Calculated properties

GGA-PBEsol predicts that MgHgS2 (space group P-4m2) (+2% biaxial strain in the (001) plane) has a lattice strain perpendicular to the (001) planes of -3.245 %.
r2SCAN meta-GGA predicts that PtS (space group P4_2/mmc, tetragonal) (-1.5% biaxial strain in the (001) plane) has a lattice strain perpendicular to the (001) planes of 1.216 %.